- GaGeS3 in C2/m, no. 12: r²SCAN+rVV10 second-order elastic constant C11 32.0 GPa, second-order elastic constant C12 10.1 GPa, second-order elastic constant C13 10.1 GPa, second-order elastic constant C22 157 GPa, second-order elastic constant C23 13.4 GPa, second-order elastic constant C33 29.8 GPa
- La4AsPTe2 in P2/m, no. 10: r²SCAN+rVV10 second-order elastic constant C46 22.8 GPa
- Mg2MnRhAs2 in Ibam: r²SCAN second-order elastic constant C44 40.8 GPa, second-order elastic constant C55 29.8 GPa, second-order elastic constant C66 47.3 GPa
- Ca3NiAg in P2_1/m, no. 11: r²SCAN second-order elastic constant C44 21.8 GPa, second-order elastic constant C55 14.6 GPa, second-order elastic constant C66 21.1 GPa, second-order elastic constant C15 -1.7 GPa, second-order elastic constant C25 5.9 GPa, second-order elastic constant C35 -7.4 GPa
- SrRuO3 in C2/m: r²SCAN second-order elastic constant C46 0.4 GPa
- Sr3Ga2Ge4 in C2/m, no. 12: r²SCAN second-order elastic constant C11 71.0 GPa, second-order elastic constant C12 42.7 GPa, second-order elastic constant C13 23.4 GPa, second-order elastic constant C22 113 GPa, second-order elastic constant C23 20.2 GPa, second-order elastic constant C33 99.8 GPa
- ScAg2Au8 in C2/m, no. 12: r²SCAN second-order elastic constant C11 181 GPa, second-order elastic constant C12 121 GPa, second-order elastic constant C13 103 GPa, second-order elastic constant C22 167 GPa, second-order elastic constant C23 124 GPa, second-order elastic constant C33 187 GPa
- Y3CuAl3Ge2 in P-62m, no. 189: r²SCAN second-order elastic constant C11 139 GPa, second-order elastic constant C12 60.4 GPa, second-order elastic constant C13 57.9 GPa, second-order elastic constant C33 174 GPa, second-order elastic constant C44 83.5 GPa
- gadolinium digermanate (Gd2Ge2O7) in P-1, no. 2: r²SCAN second-order elastic constant C24 -11.2 GPa, second-order elastic constant C25 4.2 GPa, second-order elastic constant C26 -0.7 GPa, second-order elastic constant C34 -10.7 GPa, second-order elastic constant C35 5.6 GPa, second-order elastic constant C36 -3.5 GPa
- Ni2GaSbO6 in R3, no. 146: r²SCAN+U second-order elastic constant C15 11.4 GPa
- MgGaSnS4 in Imma, no. 74: r²SCAN second-order elastic constant C44 41.7 GPa, second-order elastic constant C55 30.6 GPa, second-order elastic constant C66 23.9 GPa
- CaGa8 in I4/mmm: r²SCAN second-order elastic constant C11 78.6 GPa, second-order elastic constant C12 33.5 GPa, second-order elastic constant C13 45.7 GPa, second-order elastic constant C33 54.8 GPa, second-order elastic constant C44 15.7 GPa, second-order elastic constant C66 0.4 GPa
- ZrCoSi2 in Immm: r²SCAN second-order elastic constant C44 106 GPa, second-order elastic constant C55 82.3 GPa, second-order elastic constant C66 97.6 GPa
- NiWO4 in C2/m: r²SCAN+U second-order elastic constant C46 11.2 GPa
- MnFeSiO4 in Pnma, no. 62: r²SCAN+U second-order elastic constant C11 166 GPa, second-order elastic constant C12 94.1 GPa, second-order elastic constant C13 97.9 GPa, second-order elastic constant C22 241 GPa, second-order elastic constant C23 99.2 GPa, second-order elastic constant C33 257 GPa
- TiCoZn in Cmcm, no. 63: r²SCAN second-order elastic constant C11 226 GPa, second-order elastic constant C12 125 GPa, second-order elastic constant C13 80.1 GPa, second-order elastic constant C22 209 GPa, second-order elastic constant C23 115 GPa, second-order elastic constant C33 210 GPa